Crystal, Symmetry, Theory, Permittivity at 633 nm (ε1), Permittivity at 633 nm (ε2)
Nb2Ni2Sn, Cmmm, r2SCAN, 6.2, 27
SnGa3Ag4La2, P-4m2, r2SCAN, -6.6, 15